{"formula": "MgTaNi2 intermetallic", "sg": "P4/mmm, No. 123", "xc": "r²SCAN", "basal-plane ρe-ph at 300 K [micro-ohm cm]": 17.44, "phonon resistivity ρph parallel to c at T = 300 K [micro-ohm cm]": 17.00, "EPC constant λ": 0.319, "electron mean free path (EMFP) at 300 K [nm]": 9.457}
{"formula": "ordered CdTe0.2S0.8", "sg": "P3m1, No. 156", "xc": "r2SCAN+rVV10", "theoretical direct band gap [eV]": 0.12, "theoretical Eg (with SOC) [eV]": 0.00, "experimental value": "CdTe0.2S0.8 (alloy): optical gap 2.0 eV (film, direct allowed transition, Tauc plot); CdTe0.2S0.8 (alloy, wurtzite, P63mc): optical gap 2.0 eV (film, direct allowed transition, optical transmission)"}